DFT results

Task: estimate the r²SCAN + SOC result for defect chalcopyrite mercury gallium telluride [I-4] (remark: The undoped crystal's own electrons and holes change the coefficient by 10 μV/K or more up to 10¹⁸ per cm³ at 900 K, and the second set's often at heavier doping and lower temperature too. Those values hang on the gap, and on giving electrons and holes the same relaxation time. r2SCAN usually makes a gap too narrow. HSE06 gives these bands a gap of 1.25 eV).
Answer: thermopower of the undoped material at 600 K assuming DOS-proportional scattering -264 μV K⁻¹ and thermopower of the undoped material at 900 K assuming DOS-proportional scattering -278 μV K⁻¹

Q: What does r2SCAN give for W2BaNa2O8 [R-3]?
A: The cell volume per atom is 15.2 Å3/atom.

Q: What does rVV10 give for ordered PtSe1.5Te0.5 [P3m1] (-1% uniaxial strain along [1-100])?
A: The cell volume per atom is 22.8 Å3/atom.

Q: What does SevenNet-0 (machine-learned potential) give for Pb2CdSTe2 [I4/mmm]?
A: The VRH shear modulus G is 11.91 GPa, the Hill-averaged Young's modulus is 30.94 GPa, the C11 is 50.21 GPa, the C12 is 28.23 GPa, the C13 is 2.11 GPa and the C33 is 66.39 GPa.

Q: What does r²SCAN+rVV10 give for TeSO4 [C2/c] (remark: has imaginary modes; without LO-TO splitting)?
A: The top zone-centre optical mode is 1286 1/cm.

Task: estimate the r²SCAN+rVV10 result for Rb3Ce2AcSe6 [C2/m].
Answer: average net Bader charge per Rb atom 0.79 e, average net Bader charge per Ce atom 1.83 e, average net Bader charge per Ac atom 2.00 e and average net Bader charge per Se atom -1.34 e

Task: estimate the r²SCAN+rVV10 result for Rb2Se3 [Cmc21] (remark: without LO-TO splitting).
Answer: top zone-centre optical mode 251 1/cm

Task: estimate the HSEsol+SOC result for SrBaLi2Sb2 [P-3m1].
Answer: conduction-band effective mass 0.36 m₀

Task: estimate the r²SCAN shifted to the HSE06 gap result for NbCuS2 [P63/mmc].
Answer: refractive index for 589 nm light polarised normal to the c axis 4.30 and index of refraction along c at a wavelength of 589 nm 3.98

Q: What does PBEsol give for M'-yttrium tantalate (+1.2% shear strain between [010] and [001])?
A: The conduction-band effective mass is 1.63 m₀.

Task: estimate the PBEsol result for Al2Sr4C [I41/amd] (on the lattice of Sr4In2C).
Answer: DOS within ~0.4 eV of E_F 0.914 states/eV per atom

Q: What does r2SCAN give for Al3V12C8 [P63/mcm]?
A: The shear modulus is 160 GPa and the elastic modulus is 383 GPa.

Task: estimate the r2SCAN result for NbAg4 [I4/m] (-3% biaxial strain in the (001) plane, other dimensions held).
Answer: DOS within ~0.2 eV of E_F 0.803 states/eV per atom, energy relative to the unstrained structure 28.51 meV atom⁻¹ and average in-plane stress (tensile positive) -9.753 GPa

Q: What does r2SCAN give for a (101)-oriented tetragonal strontium bismuth tantalate surface (outermost layer a half-occupied layer of O, subsurface Sr and, on the other side, outermost layer a half-occupied layer of O, subsurface Bi)?
A: The mean tensile surface stress averaged over in-plane directions is -0.1 N/m.

Task: estimate the PBEsol result for Al2Ni [I41/amd].
Answer: cell volume per atom 13.9 Å3/atom

Q: What does r2SCAN give for Bi4Ti3O12 [Pc]?
A: The m_h* (∥ b) is 2.6 m₀ and the hole effective mass along c is 5.0 m₀.